Calculations on rhombohedral NaRbO in No. 166 with vdW-DF3-opt2 yield a volume of the unit cell (hexagonal axes, 18 atoms) of 378.7 Å³.
With PBEsol, we obtain for orthorhombic Ca8N2Sb2TeSe in No. 38 a volume of the unit cell (28 atoms) of 690.9 Å³ and a volume per atom of 24.68 Å³.
With PBEsol, we obtain for monoclinic MgCu2SiSSe3 in No. 8 a volume of the unit cell of 332.8 Å³ and a number of formula units Z of 2.
Calculations on rhombohedral Ga2Zn2LaCa2 in No. 166 with PBEsol yield a volume of the unit cell (hexagonal axes) of 525.2 Å³ and a number of atoms in the cell of 21.